According to r2SCAN, ordered BaSe$_{0.25}$S$_{0.5}$Te$_{0.25}$ [Pmmm] has a computed energy gap of 2.2 eV.